Simulation summary

Compound & Case & Theory & Remark & Result & observed \\
\hline
film of tetragonal Zr$_{2}$Ni(110) on orthorhombic Al$_{4}$CO$_{4}$(110) & - & r2SCAN+rVV10 with HSE06 band edges & this method failed a lab check: a barrier's change between two metals on one substrate & electron barrier 1.73 eV; hole barrier 3.48 eV & - \\
Re(0001) on an YTaO$_{4}$(−111) substrate & - & r2SCAN+rVV10 with HSE06 band edges & - & electron barrier 1.70 eV & - \\
YPt$_{2}$/O-terminated diamond(110) Schottky junction & - & r2SCAN with HSE06 band edges & this method failed its lab check & electron barrier 3.82 eV; hole barrier 1.47 eV & - \\
amorphous Si$_{0.9}$B$_{0.1}$O$_{1.95}$/GaN interface & - & r2SCAN with hybrid band edges & a learned potential made the glass; this method failed a lab check: barrier for electrons & electron barrier 4.05 eV & - \\
film of hexagonal Zr(0001) on palmierite-type Ba$_{3}$V$_{2}$O$_{8}$(0001) & - & r2SCAN+rVV10 with HSE06 band edges & this method failed a lab check: a barrier's change between two metals on one substrate & electron barrier 0.484 eV; hole barrier 4.86 eV & - \\
film of face-centered cubic Al(100) on cubic ZnSe(100), coincidence cell 2 & - & r2SCAN+rVV10 with HSE06 band edges & this method failed a lab check: a barrier's change between two metals on one substrate & electron barrier 0.931 eV; hole barrier 1.41 eV & Al on ZnSe: Schottky barrier for electrons = 0.75 eV (300 K, n-type, highest reported value), Schottky barrier for holes = 1.94 eV (interface Fermi level above valence band maximum) \\
Nb/3C-SiC(110) Schottky junction & - & r2SCAN with HSE06 band edges & this method failed its lab check & electron barrier 0.47 eV; hole barrier 1.75 eV & - \\
film of AlB2-type ThNi$_{2}$(10-10) on orthorhombic Li$_{2}$PdO$_{2}$(001) & - & r2SCAN+rVV10 with HSE06 band edges & this method failed a lab check: a barrier's change between two metals on one substrate & electron barrier 1.18 eV; hole barrier 2.07 eV & - \\
amorphous Ga$_{0.9}$Si$_{0.1}$O$_{1.55}$/ML MoTe$_{2}$ interface & - & r2SCAN with hybrid band edges & a learned potential made the glass; this method failed its lab check & electron barrier -0.039 eV; hole barrier 3.83 eV & - \\
PtSi/Si(110) Schottky junction, with interfacial B & - & r2SCAN with HSE06 band edges & this method failed its lab check & electron barrier 0.89 eV; hole barrier 0.23 eV & - \\
Fm-3m CoSi2(110) on Cc Cu2GeSe3(010) & - & r2SCAN+rVV10 with HSE06 band edges & this method failed a lab check: a barrier's change between two metals on one substrate & electron barrier 0.00651 eV; hole barrier 0.477 eV & - \\
hydrogen in an interstitial site at the interface of a NiSi$_{2}$(111) film on Si(111) with type-A orientation & incorporated dose: 1.95x10^14 at/cm2 & HSE & another sort of site lies lower; an idealized interface; the same calculation in r2SCAN failed its lab check & electron barrier 0.60 eV; hole barrier 0.55 eV & - \\
Co(0001) on an AlF$_{3}$(11−20) substrate & - & r2SCAN+rVV10 with HSE06 band edges & - & electron barrier 2.00 eV & - \\
film of trigonal NiTe$_{2}$(0001) on cubic BeS(110) & - & r2SCAN+rVV10 with HSE06 band edges & this method failed a lab check: a barrier's change between two metals on one substrate & electron barrier 1.66 eV; hole barrier 2.42 eV & - \\
Au(111) on a ZnF$_{2}$(100) substrate & - & r2SCAN+rVV10 with HSE06 band edges & - & electron barrier 1.10 eV & - \\
film of cubic LaPb$_{3}$(111) on cubic Li$_{2}$S(111) & - & r2SCAN+rVV10 with HSE06 band edges & this method failed a lab check: a barrier's change between two metals on one substrate & electron barrier 1.78 eV; hole barrier 2.54 eV & - \\
film of tetragonal TaAs(001) on cubic Sc$_{4}$C$_{3}$(100) & - & r2SCAN+rVV10 with HSE06 band edges & this method failed a lab check: a barrier's change between two metals on one substrate & electron barrier 0.60 eV; hole barrier 0.37 eV & - \\
monolayer MoTe2 on Sc(0001) & - & r2SCAN+rVV10 with HSE06 band edges & this method failed a lab check: a barrier's change between two contacts, against spectra & electron barrier 0.564 eV; hole barrier 0.812 eV & - \\
V$_{2}$B$_{3}$/InGaAs$_{2}$(001) Schottky junction & - & r2SCAN with HSE06 band edges & this method failed its lab check & electron barrier -0.17 eV; hole barrier 0.69 eV & - \\
monolayer MoTe2 on In(001) & - & r2SCAN+rVV10 with HSE06 band edges & this method failed a lab check: a barrier's change between two contacts, against spectra & electron barrier 0.468 eV; hole barrier 0.908 eV & - \\
amorphous Hf$_{0.5}$Sc$_{0.5}$O$_{1.5}$N$_{0.17}$/4H-SiC interface & - & r2SCAN with hybrid band edges & a learned potential made the glass; this method failed a lab check: barrier for electrons & electron barrier 0.415 eV & - \\
film of body-centered cubic Nb(100) on orthorhombic ScAlN$_{2}$(010) [wurtzite (10-10)] & - & r2SCAN+rVV10 with HSE06 band edges & this method failed a lab check: a barrier's change between two metals on one substrate & electron barrier 1.65 eV; hole barrier 2.56 eV & - \\
ScCu$_{2}$Ga/α-Ga$_{2}$O$_{3}$(0001) Schottky junction & - & r2SCAN with HSE06 band edges & this method failed its lab check & electron barrier 0.02 eV; hole barrier 4.60 eV & - \\
I4/mmm In(101) on I-42d AgInSe2(110) & - & r2SCAN+rVV10 with HSE06 band edges & this method failed a lab check: a barrier's change between two metals on one substrate & electron barrier -0.0665 eV; hole barrier 0.949 eV & - \\